Calculated properties

* Sc2PdGe3 (Cm): r²SCAN formation energy -0.68 eV/atom
* BaIn2PdRh (P4/nmm): r²SCAN formation energy -0.59 eV/atom